## TaIrGe (F-43m), -2% biaxial strain in the (110) plane
r²SCAN results
ρ: 14.14 g/cm^3
average nearest-neighbor distance: 2.553 Å
shortest Ge–X distance (X in the first shell): 2.553 Å
first-shell Ge bond distance (max.): 2.591 Å
lattice strain perpendicular to the (110) planes: 1.758 %